monoclinic Zn$_2$WMoO$_6$ (P2$_1$/c) by r2SCAN+U → electron effective mass 1.20 electron masses
trigonal Zn$_5$HgS$_4$Se$_2$ (P3m1) by r2SCAN → electron effective mass 0.16 electron masses
orthorhombic C$_{10}$H$_6$O$_4$N$_4$ (Fmmm) by r2SCAN+rVV10 → electron effective mass 1.60 electron masses
YAP (YAlO$_3$), biaxially strained by +3% in the (100) plane by r2SCAN → electron effective mass 1.70 electron masses
Rb3La2UTe6 (C2/m, No. 12) by r2SCAN+rVV10 → electron effective mass 0.54 electron masses
triclinic Sr$_9$Ni$_7$O$_{21}$ (P1) by r2SCAN+U → electron effective mass 11.00 electron masses
monoclinic TaNbO$_5$ (P2$_1$/c) by r2SCAN → electron effective mass 0.96 electron masses
CsSrInBr6 (P312) by r2SCAN+rVV10 → electron effective mass 0.82 electron masses
trigonal CsCeTeSe (P$\bar{3}$m1) by r2SCAN+rVV10 → electron effective mass 20.00 electron masses
tetragonal AgBiF$_4$ (P4/mmm) by r2SCAN → electron effective mass 0.51 electron masses
rhombohedral Na$_4$MgF$_6$ (R$\bar{3}$c) by r2SCAN → electron effective mass 0.58 electron masses
trigonal InVF$_6$ (P$\bar{3}$1c) by r2SCAN+U → electron effective mass 31.00 electron masses
trigonal RbHgBiBr$_6$ (P312) by PBEsol+D3(BJ) → electron effective mass 0.77 electron masses
TbDyCl3 (C2/m) by r2SCAN+rVV10 → electron effective mass 1.40 electron masses
PbHg2Cl6 (P-1) by r2SCAN+rVV10 → electron effective mass 1.10 electron masses
monoclinic SnTeSe$_4$ (C2/m) by HSE03 → electron effective mass 0.30 electron masses
Cs3Rb2OsO6 (C2/m) by r2SCAN → electron effective mass 2.80 electron masses
Fr2PdCl5 (P4/mmm) by r2SCAN+rVV10 → electron effective mass 0.16 electron masses
tetragonal Ga$_2$SiTe (I$\bar{4}$2d) by r2SCAN (remark: doubtful) → electron effective mass 0.17 electron masses
high-pressure clinoenstatite (MgSiO$_3$) (C2/c) by PBEsol → electron effective mass 0.41 electron masses
tetragonal Ba$_3$AsClBr$_2$ (P4/mmm) by PBEsol → electron effective mass 0.36 electron masses
tetragonal BaCuSeF (P4/nmm), in the unit cell of SrCuSeF by WC → electron effective mass 0.44 electron masses
triclinic NaFe$_4$Mo$_5$O$_{20}$ (P$\bar{1}$) by r2SCAN+U → electron effective mass 11.00 electron masses
tetragonal RbPaSeS$_2$ (P4/mmm) by r2SCAN+rVV10 → electron effective mass 4.30 electron masses